DFT results

Ir5Cr2Mo (Fmm2)
functional: r²SCAN
d(log moment)/d(log volume): 1.83
bulk modulus: 293 GPa

In2AuBa8 (C2/m)
functional: r²SCAN
d(log moment)/d(log volume): 1.66
bulk modulus: 15.0 GPa

ScMg4Hf (P4/mmm)
functional: r²SCAN
d(log moment)/d(log volume): 0.87
bulk modulus: 52.6 GPa

Mn3Fe2 (R-3m)
functional: r²SCAN
d(log moment)/d(log volume): 0.68
bulk modulus: 92.8 GPa

IrCo5 (Cmmm)
functional: r²SCAN
d(log moment)/d(log volume): 0.61
bulk modulus: 209 GPa

RhCo4Ti5 (P4/mmm)
functional: r²SCAN
d(log moment)/d(log volume): 1.98
bulk modulus: 169 GPa

AgGdSi (P-62m)
functional: r²SCAN
d(log moment)/d(log volume): 0.00
bulk modulus: 90.1 GPa

LaBa (P4/nmm)
functional: r²SCAN
d(log moment)/d(log volume): 1.85

Ga3Ti5O (P6_3/mcm)
functional: r²SCAN
d(log moment)/d(log volume): 3.47
bulk modulus: 146 GPa

Nb2Cr4Si5 (Ibam)
functional: r²SCAN
d(log moment)/d(log volume): 5.51
bulk modulus: 164 GPa

MgFeIr6 (P4/mmm)
functional: r²SCAN
d(log moment)/d(log volume): 0.76
bulk modulus: 279 GPa

Nb3Mn8In (Cm)
functional: r²SCAN
d(log moment)/d(log volume): 1.60
bulk modulus: 88.9 GPa

RhCr2N (P-6m2)
functional: r²SCAN
d(log moment)/d(log volume): 1.24
bulk modulus: 205 GPa

TaMnSr2O6 (P2_1/c)
functional: r²SCAN+U
d(log moment)/d(log volume): 0.21
bulk modulus: 155 GPa